First-principles data

Fe2VGa in Fm-3m, double counting: fixed, bands: pbesol, kelvin: 600 by PBEsol+DMFT at 600 K with a fixed double counting, paramagnetic → paramagnet's gap by DMFT 0.0 eV, paramagnet's largest lasting local moment along one axis by DMFT 0.19 μB, largest instantaneous local moment along one axis by DMFT 1.76 μB
CeRuGe5 in I4/mcm by r²SCAN+DMFT at 600 K with a fixed double counting and no 4f levels on trivalent Ce, paramagnetic → paramagnet's gap by DMFT 0.0 eV, instantaneous local moment by DMFT 1.461 μB, mass enhancement by DMFT 1.02, lasting local moment by DMFT 0.02 μB, electronic heat capacity coefficient γ by DMFT, per formula unit 5.1 mJ/(mol K²)
NbFeGe in P4/nmm, double counting: fixed, bands: pbesol, kelvin: 600 by PBEsol+DMFT at 600 K with a fixed double counting, paramagnetic → paramagnet's gap by DMFT 0.0 eV, paramagnet's largest lasting local moment along one axis by DMFT 1.74 μB, largest instantaneous local moment along one axis by DMFT 2.29 μB
L12-ordered Fe3Pt, double counting: fixed, bands: r2scan, kelvin: 600 by r²SCAN+DMFT at 600 K with a fixed double counting, paramagnetic → paramagnet's gap by DMFT 0.0 eV, paramagnet's largest lasting local moment along one axis by DMFT 1.90 μB, largest instantaneous local moment along one axis by DMFT 2.47 μB
Ti3CrCo4Si4 in Pmc2_1 by PBEsol+DMFT at 600 K with a fixed double counting, paramagnetic → paramagnet's gap by DMFT 0.0 eV, mass enhancement by DMFT 1.64, electronic heat capacity coefficient γ by DMFT, per formula unit 40.8 mJ/(mol K²), instantaneous local moment by DMFT 2.57 μB, lasting local moment by DMFT 1.53 μB
Cr2Zn in P-3m1, u: 5.2, double counting: fixed, kelvin: 600 by PBEsol+DMFT at 600 K with U = 5.2 eV and a fixed double counting, paramagnetic → paramagnet's gap by DMFT 0.0 eV, mass enhancement by DMFT 1.60, electronic heat capacity coefficient γ by DMFT, per formula unit 4.6 mJ/(mol K²), paramagnet's largest lasting local moment along one axis by DMFT 0.40 μB, largest instantaneous local moment along one axis by DMFT 2.26 μB
HfTi3N4 in R-3m, double counting: following, bands: pbesol, kelvin: 600 by PBEsol+DMFT at 600 K, paramagnetic → paramagnet's gap by DMFT 0.0 eV, mass enhancement by DMFT 1.18, electronic heat capacity coefficient γ by DMFT, per formula unit 8.1 mJ/(mol K²), lasting local moment by DMFT 0.10 μB, instantaneous local moment by DMFT 1.431 μB
CrTh2N3 in Immm, j: 0.4, double counting: following, bands: pbesol, kelvin: 600 by PBEsol+DMFT at 600 K with J = 0.4 eV, paramagnetic → paramagnet's gap by DMFT 0.0 eV, mass enhancement by DMFT 2.35, electronic heat capacity coefficient γ by DMFT, per formula unit 24.8 mJ/(mol K²), paramagnet's largest lasting local moment along one axis by DMFT 1.25 μB, largest instantaneous local moment along one axis by DMFT 2.13 μB